Simulation summary

[PBEsol] Cu2ZnZrSe4 (space group Ama2, orthorhombic): unit cell volume (Z = 4) = 664.7 Å³, volume per atom = 20.77 Å³
[PBEsol] Al4NP2Sb (space group Pm): unit cell volume (8 atoms) = 152.4 Å³
[r2SCAN] Y4SnC2Bi (space group P-6m2, hexagonal): unit cell volume (8 atoms) = 181.2 Å³, volume per atom = 22.65 Å³
[r2SCAN] InF (space group Fm-3m): unit cell volume = 165.1 Å³, number of atoms in the cell = 8
[r2SCAN+rVV10] K3AlSb2 (space group Ibam, orthorhombic): unit cell volume (Z = 4) = 885.6 Å³, volume per atom = 36.90 Å³
[PBEsol] LiNbGa2 (space group P4/mmm, tetragonal): unit cell volume = 59.00 Å³, number of formula units Z = 1, volume per atom = 14.75 Å³
[SevenNet-0+D3(BJ) (machine-learned potential)] MgBi2O4 (space group C2/m, monoclinic): unit cell volume (14 atoms) = 204.1 Å³
[LDA] ordered In4Se2.75S0.25 (space group Pm, monoclinic): unit cell volume (28 atoms) = 724.4 Å³
[r2SCAN] Ba2SrWO6 (space group I4/m, tetragonal): unit cell volume = 316.2 Å³, number of atoms in the cell = 20
[LDA] TaSi (space group Cmmm, orthorhombic): unit cell volume (4 atoms) = 60.39 Å³
[r2SCAN] double perovskite La2MgZrO6: unit cell volume = 264.8 Å³, number of formula units Z = 2, volume per atom = 13.24 Å³
[PBEsol] ScAl3Te6 (space group R3, rhombohedral): unit cell volume (hexagonal axes) = 809.1 Å³, number of atoms in the cell = 30
[rev-vdW-DF2] SnMo3S2Te6 (space group P3m1): unit cell volume (Z = 1) = 292.3 Å³
[PBEsol] KPbIrH6 (space group P3m1, trigonal): unit cell volume (9 atoms) = 115.7 Å³, volume per atom = 12.85 Å³
[PET-OMat-S (machine-learned potential)] Ru3Ni2Al5 (space group P2/m, monoclinic): unit cell volume (Z = 1) = 129.9 Å³
[r2SCAN+rVV10] tetragonal silicon disulfide: unit cell volume (12 atoms) = 260.4 Å³